Computed values

rhombohedral tin hexaselenohypodiphosphate (R-3, no. 148), temperature: 600, bands: hse06, carriers: holes, doping: 19 | AMSET without the carriers' screening of phonons (r²SCAN's bands fitted to HSE06's, with spin-orbit coupling) | thermoelectric power from AMSET for 10¹⁹ holes/cm³ at 600 K: 482 uV/K | AMSET power factor S²σ at optimal hole doping at 600 K: 11.9 μW/(cm K²) | maximum p-type power factor along the best axis at 600 K from AMSET: 17.2 μW/(cm K²) | ratio of the maximum p-type power factor along the best axis to the worst-axis power factor at the same carrier concentration (AMSET, 600 K): 12.4 | peak p-type ZT at 600 K with an assumed lattice thermal conductivity: 0.57